Simulation summary

| Formula | Space group | Case | Theory | Cubic forces at classical thermal displacements percent of harmonic | Four phonon percent of heat carrying phonons scattering | Tunnelling percent of conductivity |
|---|---|---|---|---|---|---|
| Cu2ZnGeSe2S2 | Fmm2 | at 600 K | r2SCAN meta-GGA | 29 | 24 | 6 |
| BaCl2 | P-62m | at 300 K | r2SCAN+rVV10 | 21 | 13 | 20 |
| InSeS | P21/c | at 600 K | r2SCAN+rVV10 | 27 | 16 | 16 |
| Rh$_2$ZrHfSb$_2$ | R3m, No. 160 | temperature: 600 K | r2SCAN meta-GGA | 18 | 7 | 1 |